Simulation summary

crystal, space group, system, functional, remark, result
Ca3SiO, "Pnma, no. 62", "Tm dopant on a Ca site (Tm_Ca), site 4c at -0.0 0.25 0.04", r²SCAN with HSE06 band edges, further charges may be stable; 4f levels left out, (0/+) CTL above the VBM 0.61 eV; (0/+) CTL below the CBM 0.00 eV
MgHg2S3, Imm2, "Hg on S's site, site 4d at 0 0.16 0.25", HSE06, "From another starting structure this defect rearranged the whole cell, so a lower form exists, its energies are upper limits, and its levels may be wrong", (+/2+) CTL above the VBM 1.50 eV; (+/2+) CTL below the CBM 0.04 eV; (0/+) CTL above the VBM 1.53 eV; (0/+) CTL below the CBM 0.01 eV
Ge3SeS2, "P21/m, no. 11", "Ge vacancy (V_Ge), site 2e at 0.26 0.25 0.49", HSE06, -, (-/0) CTL above the VBM 0.02 eV; (-/0) CTL below the CBM 0.88 eV; (2-/-) CTL above the VBM 0.07 eV; (2-/-) CTL below the CBM 0.83 eV
Mg2Al2Se5, P-3m1, Al vacancy, r²SCAN+rVV10 with HSE06 band edges, -, (-/+) CTL above the VBM 0.64 eV; (-/+) CTL below the CBM 1.50 eV; (2-/-) CTL above the VBM 0.91 eV; (2-/-) CTL below the CBM 1.22 eV; (3-/2-) CTL above the VBM 1.07 eV; (3-/2-) CTL below the CBM 1.06 eV
amorphous Al40O60, -, "vanadium dopant on an Al site, mean over sites", r²SCAN, the same calculation in HSE06 failed its lab check; a learned potential made the glass, (+/2+) CTL above the VBM 0.56 eV; (0/+) CTL above the VBM 1.88 eV; (-/0) CTL above the VBM 3.93 eV
beta-strontium imide, -, C dopant on a N site (C_N), r²SCAN with HSE06 band edges, -, (2+/3+) CTL above the VBM 0.85 eV; (2+/3+) CTL below the CBM 2.32 eV; (-/0) CTL above the VBM 1.72 eV; (-/0) CTL below the CBM 1.45 eV
InSb2S4Cl, "C2/m, no. 12", Cl vacancy (V_Cl), r²SCAN+rVV10 with HSE06 band edges, further charges may be stable, (-/+) CTL above the VBM 1.97 eV; (-/+) CTL below the CBM 0.23 eV
Li2CdSiS4, Pmn21, Si on Li's site, HSE06, -, (+/3+) CTL above the VBM 1.69 eV; (+/3+) CTL below the CBM 2.18 eV; (0/+) CTL above the VBM 2.96 eV; (0/+) CTL below the CBM 0.90 eV; (-/0) CTL above the VBM 3.13 eV; (-/0) CTL below the CBM 0.74 eV
ferroelectric orthorhombic zirconia, -, interstitial Li atom (Li_i), r²SCAN with HSE06 band edges, further charges may be stable, (0/+) CTL above the VBM 4.79 eV; (0/+) CTL below the CBM 0.71 eV
Hf2RuPdBi2, "I-42d, no. 122", C dopant on a Bi site (C_Bi), DD-RSH-CAM, further charges may be stable, (+/2+) CTL above the VBM 0.14 eV; (+/2+) CTL below the CBM 0.43 eV
ordered Ga0.5Al1.5O3, "P-1, no. 2", "Al vacancy (V_Al), site 2i at 0.32 0.08 0.68", HSE06, further charges may be stable, (+/2+) CTL above the VBM 0.68 eV; (+/2+) CTL below the CBM 5.12 eV; (-/+) CTL above the VBM 1.47 eV; (-/+) CTL below the CBM 4.33 eV; (2-/-) CTL above the VBM 1.79 eV; (2-/-) CTL below the CBM 4.01 eV
TiF4, Pnma, "Ta on Ti's site, site 4c at 0.07 0.25 0.14", HSE06, further charges may be stable, (0/+) CTL above the VBM 5.73 eV; (0/+) CTL below the CBM 0.73 eV
polar orthorhombic hafnium oxide, "Pca21, no. 29", Lu dopant on a Hf site (Lu_Hf), PBE0, the host may rearrange around Lu_Hf(+1), (0/+) CTL above the VBM 0.82 eV
scandium vanadate, "Cmcm, no. 63", vanadium-on-Sc antisite, HSE06, further charges may be stable, (+/2+) CTL above the VBM 1.10 eV; (+/2+) CTL below the CBM 3.53 eV; (0/+) CTL above the VBM 2.37 eV; (0/+) CTL below the CBM 2.25 eV; (-/0) CTL above the VBM 4.08 eV; (-/0) CTL below the CBM 0.55 eV
ZnIn2Se2S2, "P1, no. 1", interstitial H atom (H_i), HSE06, further charges may be stable, (-/+) CTL above the VBM 2.09 eV; (-/+) CTL below the CBM 0.09 eV
InGeO3, "P-31m, no. 162", Cl dopant on an O site (Cl_O), r²SCAN with HSE06 band edges, -, (0/+) CTL above the VBM 2.69 eV; (0/+) CTL below the CBM 0.05 eV